First-principles data

| Crystal | Symmetry | Method | Result |
|---|---|---|---|
| silver lanthanum selenide (AgLaSe) | P4/nmm | r²SCAN | unit-cell volume (Z = 2) 157.3 Å³ |
| double perovskite Sr<sub>2</sub>YNbO<sub>6</sub> | - | BLYP | unit-cell volume (Z = 2) 295.0 Å³ |
| mercury platinum sulfide (HgPtS<sub>2</sub>) | P2<sub>1</sub>/c | r²SCAN | unit cell volume 169.2 Å³; number of atoms in the cell 8 |
| Ge3Si | P3m1 | BEEF-vdW | cell volume 185.0 Å³; number of formula units Z 2 |
| cesium tin mercury chloride (Cs<sub>2</sub>SnHgCl<sub>6</sub>) | R-3 | PBEsol | unit cell volume (hexagonal axes) 933.0 Å³; number of atoms in the cell 30 |
| Sc<sub>2</sub>AlC MAX phase | - | MACE-MPA-0 (machine-learned potential) | volume of the unit cell (8 atoms) 139.3 Å³ |
| cadmium magnesium tin oxide (CdMgSn<sub>2</sub>O<sub>6</sub>) | R3 | PBE | unit cell volume (hexagonal axes) 376.6 Å³; number of formula units Z 3; volume per atom 12.55 Å³ |
| AlIn3P4 | Cm | LDA | unit-cell volume (16 atoms) 376.5 Å³; volume per atom 23.53 Å³ |